First-principles data

| compound | space group | case | method | bulk modulus [GPa] | expt. |
|---|---|---|---|---|---|
| Sr3NdO4 | P2/c | - | r²SCAN+rVV10 | 110 | - |
| Y<sub>3</sub>Si<sub>2</sub> | P4/mbm, #127 | - | PBEsol | 81 | - |
| Ba2Ir2GeSi | P4mm | - | r²SCAN+rVV10 | 36 | - |
| Lu<sub>2</sub>YScC<sub>3</sub> | P222<sub>1</sub>, #17 | - | r²SCAN+rVV10 | 94 | - |
| Ca<sub>4</sub>LaLuGe<sub>2</sub>N<sub>2</sub> | P4/mmm, #123 | 1:1 superlattice | PBEsol | 73 | - |
| Ti<sub>8</sub>MnCu<sub>3</sub> | P4/mmm, #123 | - | r2SCAN | 119 | - |
| Zr<sub>4</sub>Co<sub>3</sub>Rh | Pm, #6 | - | r2SCAN | 132 | - |
| Na<sub>2</sub>SiSeO<sub>6</sub> | R3, #146 | - | PBEsol | 102 | - |
| Al<sub>2</sub>BiSb | I-42d, #122 | - | r²SCAN+rVV10 | 52 | - |
| PbCrF<sub>6</sub> | R-3, #148 | - | PBEsol | 10 | - |
| Sr<sub>2</sub>PdSn<sub>6</sub> | P-3m1, #164 | - | r2SCAN | 50 | - |
| zinc blende gallium mononitride | F-43m, #216 | external pressure of 12 GPa | PET-OMAD-S (machine-learned potential) | 233 | GaN (hexagonal, P63mc) at ambient pressure: bulk modulus 210 GPa (Voigt average of measured single-crystal stiffnesses) |
| NiCuAs | P4/nmm, #129 | - | PBEsol | 145 | - |
| CaAl2O4 | P21/m | - | r2SCAN | 169 | - |
| La<sub>2</sub>Ir<sub>3</sub>CuAl<sub>4</sub> | P-4m2, #115 | - | r2SCAN | 124 | - |
| Ti<sub>3</sub>C<sub>2</sub>O | C2/m, #12 | - | r2SCAN | 250 | - |